Computed values

Ba3CaTe4 (barium calcium telluride) (Cmmm, orthorhombic) was studied in r²SCAN+rVV10, where its electron DOS effective mass equals 0.63 m0, its 300 K effective density of conduction-band states NC equals 1.3e+19 cm⁻³, its energy difference between the first and second conduction bands equals 0.04 eV, its hole effective mass equals 0.64 m0, its mh* (DOS) equals 1.4 m0 and its NV (300 K) equals 3.9e+19 cm⁻³.

Within HSE06+SOC, conduction-band electrons in Rb3CO3F (R-3c, rhombohedral) is found to have a (S²σ/τ)_max at T = 300 K of 3.0 ×10¹⁰ W/(m K² s), a (S²σ/τ)_max at T = 600 K of 8.4 ×10¹⁰ W/(m K² s) and a (S²σ/τ)_max at T = 900 K of 15 ×10¹⁰ W/(m K² s).

Sr3Rh2O9 (strontium rhodium oxide) (R-3c, rhombohedral) was studied in r²SCAN+SOC, where its MAE per unit volume equals 1.58 MJ/m³ and its magnetic anisotropy ΔE equals 0.88 meV per magnetic atom.

Within HSE06, the neutral point defect H(i) in Nb7Rh intermetallic (R-3m, rhombohedral) (32-atom cell, Nb-rich) (remark: doubtful: it includes the strain energy of another functional's geometry) is found to have an E_form of -0.37 eV.

Within r2SCAN, the point defect N(i) in amorphous Si36.36O45.45N18.18 (mean over sites, Fermi level at the valence band's top, against N2 molecules) (remark: the same calculation in HSE06 failed its lab check in oxides; a learned potential made the glass) is found to have a formation energy of the defect with charge +1 of 1.97 eV, a formation energy of the defect with charge 0 of 2.52 eV, a formation energy of the defect with charge -1 of 4.74 eV and a formation energy of the defect with charge -2 of 7.53 eV.

KCrO2 (R-3m) (at 600 K) was studied in r²SCAN+U, where its cutoff frequency for 50% of the phonon heat transport in 100 nm grains equals 167 cm-1 and its cutoff frequency for 90% of the phonon heat transport in 100 nm grains equals 314 cm-1.

Sr4Al6O13 (strontium aluminum oxide) (I-43m, cubic) was studied in the study of doping limits (r²SCAN, against HSE06's band edges), where its n-type pinning energy below the CBM equals -0.86 eV.

Within SCAN, ZrTiSn2S8 (zirconium titanium tin sulfide) (C2/m, monoclinic) is found to have a calculated Eg of 0.49 eV.

Within r2SCAN, ScZrW4 intermetallic (F-43m, cubic) is found to have an imaginary part of the dielectric constant due to interband transitions at 0.5 eV of 64, an imaginary part of the dielectric constant due to interband transitions at 0.75 eV of 70, an imaginary part of the dielectric constant due to interband transitions at 1 eV of 44, an imaginary part of the dielectric constant due to interband transitions at 1.25 eV of 31, an imaginary part of the dielectric constant due to interband transitions at 1.5 eV of 27 and an imaginary part of the dielectric constant due to interband transitions at 2 eV of 32.

Within r²SCAN+U shifted to the HSE06 gap, MnAsO4 (P21/c, monoclinic) is found to have a refractive index n (λ → ∞) of 1.95, a high-frequency dielectric constant ε∞ of 3.81, an index of refraction at 589 nm of 2.02, a Δn (long-wavelength limit) of 0.087, a refractive-index anisotropy at 589 nm of 0.093 and a reciprocal dispersive power of 16.

Within r²SCAN+rVV10, against HSE06's band edges, the point defect Zr(Ta) in TaTeCl9 (C2/c, monoclinic) is found to have an acceptor transition level relative to the valence band maximum of 1.70 eV and a depth ΔE of the deepest defect level from the closer of Ec and Ev of 1.70 eV.

Within PBEsol, SnS2 (tin sulfide) (Pnnm, orthorhombic) (on the lattice of PbS2) is found to have a min. optical phonon freq. at Γ (imag. as negative) of -109.4 cm-1.